Q: What does r2SCAN give for Cu$_4$MnMgH (space group F-43m, cubic)?
A: The cell volume V (28 atoms) is 350.6 Å³ and the volume per atom is 12.52 Å³.

Q: What does rev-vdW-DF2 give for GeSnO$_2$ (space group P4mm, tetragonal)?
A: The cell volume V (16 atoms) is 257.5 Å³ and the volume per atom is 16.09 Å³.

Task: estimate the PBEsol result for AlAu5P (space group P4/mmm).
Answer: cell volume V 119.9 Å³ and number of formula units Z 1

Task: estimate the PBE result for AuNa$_5$O$_2$S (space group P4/mmm, tetragonal).
Answer: cell volume V 180.5 Å³ and number of formula units Z 1